Calculated properties

Crystal & Symmetry & Theory & Result \\
\hline
Rb2CoO3 & Cmcm & r2SCAN+U & calculated density 4.64 g/cm3 \\
CuNi2O3 & C2/m & r2SCAN+U & calculated density 6.70 g/cm3; formation energy ΔEcp relative to the most competing phases 31 meV per atom \\
NaCoVSiO6 & C2 & r2SCAN+U & calculated density 3.67 g/cm3; formation energy ΔEcp relative to the most competing phases 10 meV per atom \\
Ba2Pd2Pb & P4/mbm & r²SCAN & calculated density 7.98 g/cm3; formation energy ΔEcp relative to the most competing phases 106 meV per atom; E_coh per atom 3.62 eV/atom; density of states at the Fermi level 0.47 per eV per atom \\